Simulation summary

Q: What does r2SCAN+rVV10 give for B6P5N in P-62m (remark: doubtful)?
A: The harmonic mean of the directional hole effective masses is 0.241 m0.

Q: What does r2SCAN meta-GGA give for Mg6In5Ga in C2/m?
A: The electronic density of states at the Fermi level N(EF) is 0.35 per eV per atom.

Q: What does r2SCAN meta-GGA give for V3CrCoB4 in Cm?
A: The net spin moment is 0.0 μ_B/atom.

Q: What does SevenNet-l3i5 (machine-learned potential) give for ZnIrF6 in R-3 (remark: without LO-TO splitting)?
A: The ω_max(Γ) is 600 cm^-1.